Simulation summary

Ba₄SeS₃ in Cmmm, 300 K by r2SCAN+rVV10 -> frequency below which heat is carried (50%) 38 cm-1, frequency below which heat is carried (90%) 84 cm-1
Dion–Jacobson Nb₂BiCsO₇, 300 K by DFT (r2SCAN) -> frequency below which heat is carried (50%) 38 cm-1, frequency below which heat is carried (90%) 378 cm-1
ScPtBiO₆ in P4₂nm, 300 K by DFT (r2SCAN) -> frequency below which heat is carried (50%) 62 cm-1, frequency below which heat is carried (90%) 127 cm-1
Mn3B4 in Immm, at 300 K by DFT (r2SCAN) -> frequency below which heat is carried (50%) 132 cm-1, frequency below which heat is carried (90%) 203 cm-1